[PBE] As5CsPa2Sc2 [R-3m]: total spin moment = 0.00 μB/formula unit
[r²SCAN] HfLaO5Sc [Pbam]: total spin moment = 0.00 μB/formula unit
[r2SCAN+rVV10] Ge15P8SeTe3 [Pm-3n]: total spin moment = 0.00 μB/formula unit
[r2SCAN+rVV10] thallium(I) orthovanadate [Imm2]: total spin moment = 0.00 μB/formula unit
[r2SCAN+rVV10] LuYBr3 [C2/m]: total spin moment = 0.00 μB/formula unit
[r²SCAN] ScCuSn [P63mc]: total spin moment = 0.00 μB/formula unit
[MS-PBEl] CaLa2O6V [R-3]: total spin moment = 1.0 μB/formula unit
[HISS] FeSbTe [Pnma] (remark: not the ground state; doubtful: it relaxed to a cell whose proportions differ from the given one's by over 8%): total spin moment = 3.00 μB/formula unit
[r²SCAN] Fe3Ge2Mn [P-62m]: total spin moment = 9.70 μB/formula unit
[r2SCAN+U] MnV(P2O7)2 [P1] (remark: the magnetic order is undecided): total spin moment = 4.0 μB/formula unit
[r2SCAN+U] Cs2NiO3Tl [P-1]: total spin moment = 0.00 μB/formula unit
[PBEsol] SbSe2 [P-3m1]: total spin moment = 0.00 μB/formula unit
[HSE06] Al2Fe3Sn [P-3m1] (remark: another spin order may be lower): total spin moment = 6.28 μB/formula unit
[PBEsol] TiCrN2 [P4/mmm] (remark: other calculations of this phase find no net moment): total spin moment = 2.37 μB/formula unit
[PBE] MnNb [Cmmm] (remark: another spin order may be lower): total spin moment = 0.58 μB/formula unit
[r²SCAN] ScOsGe [P-62m]: total spin moment = 0.00 μB/formula unit
[PBEsol] Al2CoNi [P4/mmm]: total spin moment = 0.46 μB/formula unit
[r2SCAN+U] AsCoO6Sb [P-31c]: total spin moment = 0.00 μB/formula unit
[PBEsol] Hf2NbO8Ti [P-4m2]: total spin moment = 0.45 μB/formula unit
[OFR2] LiCrSe2 [R-3m] (remark: other calculations of this phase find no net moment): total spin moment = 3.0 μB/formula unit
[PBEsol] CdCrIO6 [P-31m] (remark: doubtful; another spin order may be lower): total spin moment = 1.05 μB/formula unit
[r2SCAN+rVV10] SrAu2 [P6/mmm]: total spin moment = 0.00 μB/formula unit
[r²SCAN] NiP4Si3 [P-43m]: total spin moment = 0.00 μB/formula unit
[r2SCAN+rVV10] Au4Yb [I4/m]: total spin moment = 0.00 μB/formula unit